DFT results

BiBa3Br3 (Pm-3m)
functional: r²SCAN+rVV10
magnetic moment: 0.00 μB/formula unit

Ir3Co4 (Immm)
functional: DFT (r2SCAN)
net moment per formula unit: 0.00 μB

SnPuLa (I4/mmm)
functional: DFT-PBE
total spin moment per formula unit: 6.29 μB

CoFe6Si (P4/mmm)
functional: DFT (r2SCAN)
total magnetic moment: 16.97 μB per formula unit

Co2LiO3 (Immm)
functional: DFT (r2SCAN)
net magnetic moment: 0.00 μB per formula unit

SnNiLa (Pnma)
functional: DFT (r2SCAN)
magnetic moment: 0.00 μB per formula unit

BaSCl (Immm)
functional: r²SCAN+rVV10
net magnetisation per formula unit: 0.00 Bohr magnetons

Co5Ba5O14 (P-3m1)
functional: DFT (r2SCAN)
total magnetization: 11.00 μB per formula unit

MnReCa2H6 (Fm-3m)
functional: DFT (r2SCAN)
magnetic moment per formula unit: 0.00 μB

AlZr2 (Fddd)
functional: DFT-PBE
total magnetic moment: 0.00 μB/formula unit

YNiO(PO4) (P21/c)
functional: r²SCAN+U+rVV10
total magnetic moment: 0.00 μB/formula unit

LiNaS (P4/nmm)
functional: DFT (r2SCAN)
total magnetic moment per formula unit: 0.00 μB

CuTeCl5 (C2)
functional: HSE06+D3
magnetic moment: 0.00 μB/formula unit

Ag7Co (I4/mmm)
functional: DFT (r2SCAN)
magnetic moment: 0.00 μB/formula unit

RbBS3 (P21/c)
functional: r²SCAN+rVV10
total magnetic moment: 0.00 μB per formula unit

barium uranate (R-3m)
functional: DFT (r2SCAN)
magnetic moment: 0.00 μB/formula unit

La4CICl4 (C2/m)
functional: r²SCAN+rVV10
net moment per formula unit: 0.6 μB

Ni8GeSi2 (Immm)
functional: DFT (r2SCAN)
total magnetic moment: 0.00 μB per formula unit

Pb2CoZnO4 (P4/mmm)
functional: DFT (LDA)
remark: another spin order may be lower
net magnetic moment: 1.95 μB/formula unit

VAg2LiO4 (C2/c)
functional: r²SCAN+rVV10
magnetic moment: 0.00 μB per formula unit

Ba2CeO4 (Pbam)
functional: DFT (r2SCAN)
net moment: 0.00 μB/formula unit

Ni2Rb2CsF7 (I4/mmm)
functional: PBE+U
total magnetic moment: 0.00 μB per formula unit

Ti2HfO6 (P21/c)
functional: DFT (r2SCAN)
magnetic moment: 0.00 μB/formula unit

NiPd2Ta (P4/mmm)
functional: hybrid DFT (HSE06)
remark: another spin order may be lower
net magnetic moment: 1.07 μB/formula unit

Ir3EuSi2 (Imma)
functional: DFT-PBE
net magnetic moment: 6.59 μB/formula unit

Zr4Ca4Ge7SiO28 (P1)
functional: DFT (r2SCAN)
net magnetisation per formula unit: 0.00 Bohr magnetons

MnFeS2O8 (C2/m)
functional: hybrid DFT (HSE06)
remark: another spin order may be lower
magnetic moment: 9.0 μB/formula unit

Zr2MgN3 (I41/amd)
functional: DFT (r2SCAN)
magnetic moment: 0.00 μB per formula unit

Bi2Mn (I4/mcm)
functional: DFT-PBE
total magnetic moment: 3.34 μB per formula unit

PbMnO(BO3) (Pnma)
functional: r²SCAN+U
total magnetization: 4.00 μB per formula unit

RhY2Si3 (P6/mmm)
functional: DFT-PBE
net magnetic moment: 0.00 μB per formula unit

Hf3GeB4 (P-6m2)
functional: DFT (r2SCAN)
net moment per formula unit: 0.00 μB